Computed values

We ran DFT-r2SCAN on GaAl3N4 in Pm and found that its electronic permittivity is 4.47, its ionic permittivity is 4.08, its refractive index is 2.11, its birefringence is 0.039, its reflectance below the gap is 0.128 and its electronic polarisability is 10.9 Å³ per formula unit.
When NbTe$_{2}$ in R-3m, rhombohedral is calculated with r2SCAN+rVV10, the sizes of spin moments (with spin-orbit coupling, Nb) is 0.56 μB.
We ran r2SCAN+rVV10 on K3Gd3P4S16 in C2/c and found that its net moment is 0.8 μB per atom.
When ordered Hg$_{0.5}$Zn$_{0.5}$O in R-3m, rhombohedral is calculated with r2SCAN with spin–orbit coupling, the valence spin splitting is 0.00 meV, the valence spin splitting coefficient α is 0.00 eV Å, the conduction spin splitting is 0.00 meV and the conduction spin splitting coefficient α is 0.00 eV Å.
When cobalt-zirconium amorphous alloy (82 at.% Co and 18 at.% Zr) is calculated with DFT-r2SCAN (remark: a learned potential made the glass), the harmonic heat capacity (100 K) is 0.230 J/(g K), the harmonic heat capacity (150 K) is 0.299 J/(g K), the harmonic heat capacity (200 K) is 0.332 J/(g K), the harmonic heat capacity (250 K) is 0.350 J/(g K), the harmonic heat capacity (300 K) is 0.360 J/(g K) and the harmonic heat capacity (400 K) is 0.371 J/(g K).
When La$_{6}$AsTe$_{5}$ in C2/m, monoclinic is calculated with r2SCAN+rVV10, the elastic constant (C46) is 25.0 GPa.
When LaMnGe$_{2}$ in Cmcm, orthorhombic is calculated with DFT-r2SCAN, the states at the Fermi level is 0.37 per eV per atom.
We ran DFT-r2SCAN on Mg$_{2}$Y$_{2}$Pt$_{3}$ in R-3m, rhombohedral and found that its volume is 21 Å³ per atom.